{"compound": "half-Heusler ZrCoBi", "system": "300 K", "method": "r2SCAN meta-GGA", "cubic forces at classical thermal displacements percent of harmonic": 12, "four phonon percent of heat carrying phonons scattering": 4, "tunnelling percent of conductivity": 0.00}
{"compound": "CdZnTeSe", "space_group": "R3m, #160", "system": "300 K", "method": "r²SCAN+rVV10", "cubic forces at classical thermal displacements percent of harmonic": 22, "four phonon percent of heat carrying phonons scattering": 21, "tunnelling percent of conductivity": 1}
{"compound": "Li4SrBi2", "space_group": "R-3m", "system": "at 300 K", "method": "r2SCAN meta-GGA", "cubic forces at classical thermal displacements percent of harmonic": 22, "four phonon percent of heat carrying phonons scattering": 10, "tunnelling percent of conductivity": 4}
{"compound": "NiAl2O4", "space_group": "P4122", "system": "at 600 K", "method": "r²SCAN+U", "cubic forces at classical thermal displacements percent of harmonic": 19, "four phonon percent of heat carrying phonons scattering": 4, "tunnelling percent of conductivity": 7}
{"compound": "HfTeSe", "space_group": "C2/m, #12", "system": "300 K", "method": "r²SCAN+rVV10", "cubic forces at classical thermal displacements percent of harmonic": 17, "four phonon percent of heat carrying phonons scattering": 5, "tunnelling percent of conductivity": 1}
{"compound": "Y2CdS4 thiospinel", "system": "300 K", "method": "r²SCAN+rVV10", "cubic forces at classical thermal displacements percent of harmonic": 20, "four phonon percent of heat carrying phonons scattering": 10, "tunnelling percent of conductivity": 4}
{"compound": "AgCd2GaSe2S2", "space_group": "Cm, #8", "system": "300 K", "method": "r²SCAN+rVV10", "cubic forces at classical thermal displacements percent of harmonic": 24, "four phonon percent of heat carrying phonons scattering": 31, "tunnelling percent of conductivity": 10}
{"compound": "ordered Mg0.5Cd0.5O", "space_group": "R-3m, #166", "system": "600 K", "method": "r2SCAN meta-GGA", "cubic forces at classical thermal displacements percent of harmonic": 24, "four phonon percent of heat carrying phonons scattering": 15, "tunnelling percent of conductivity": 11}
{"compound": "gallosilicate sodalite Na4Ga3Si3O12Cl", "system": "600 K", "method": "r2SCAN meta-GGA", "cubic forces at classical thermal displacements percent of harmonic": 22, "four phonon percent of heat carrying phonons scattering": 22, "tunnelling percent of conductivity": 26}
{"compound": "MgTi2O5", "space_group": "Cmc2_1, #36", "system": "300 K", "method": "r2SCAN meta-GGA", "cubic forces at classical thermal displacements percent of harmonic": 14, "four phonon percent of heat carrying phonons scattering": 10, "tunnelling percent of conductivity": 12}
{"compound": "Pt2AuS4", "space_group": "P2/m", "system": "at 300 K", "method": "r2SCAN meta-GGA", "cubic forces at classical thermal displacements percent of harmonic": 14, "four phonon percent of heat carrying phonons scattering": 14, "tunnelling percent of conductivity": 12}
{"compound": "La2Hf2O5Se2", "space_group": "I4/mmm", "system": "at 600 K", "method": "r2SCAN meta-GGA", "cubic forces at classical thermal displacements percent of harmonic": 22, "four phonon percent of heat carrying phonons scattering": 12, "tunnelling percent of conductivity": 8}